First-principles data

We ran r2SCAN+rVV10 on the (100) surface of AlVS4 (I222) and found that its surface energy γ is 0.13 J/m².
When the (001) surface plane of orthorhombic EuNiSi₂ (Cmcm, orthorhombic) (outermost layer EuNiSi₂, subsurface EuNiSi₂) is calculated with r²SCAN, the surface energy γ is 1.35 J/m².
When the (110) surface of TaAu4 (I4/mmm) (4.1 Å film) is calculated with EAM (force field), the surface energy γ is 1.20 J/m².
When the (010) surface of Ga2AlBAs4 (Cm) (5.7 Å film) is calculated with LDA (remark: doubtful: it includes the strain energy of another functional's geometry), the surface energy γ is 0.87 J/m².